Computed values

According to GGA-PBE, Al4Ga4P5As3 in Cm has a unit cell volume (32 atoms) of 699.4 Å³. According to GGA-PBEsol, B2 cobalt aluminide has a unit cell volume of 22.48 Å³, a number of formula units Z of 1 and a volume per atom of 11.24 Å³. At the SevenNet-l3i5+D3(BJ) (machine-learned potential) level, RbLiCd3O4 in Cm shows a unit cell volume of 284.8 Å³ and a number of formula units Z of 2. According to PET-MAD-S 1.6 (machine-learned potential), CsRbV2As4 in F-43m has a unit cell volume of 1158 Å³ and a number of atoms in the cell of 32.